Calculated properties

Compound; Space group; Functional; Phonon entropy Sph(50 K) [J/(mol K)]; Phonon entropy Sph(100 K) [J/(mol K)]; Phonon entropy Sph(200 K) [J/(mol K)]; Phonon entropy Sph(298 K) [J/(mol K)]; Phonon entropy Sph(600 K) [J/(mol K)]; Phonon entropy Sph(1000 K) [J/(mol K)]
HgZnS2; P-4m2; DFT (r2SCAN); 28.8; 60.4; 111.2; 146.4; 213.2; 263.6
WO2F; #15; r2SCAN+U; 6.0; 22.0; 56.4; 84.4; 144.4; 192.8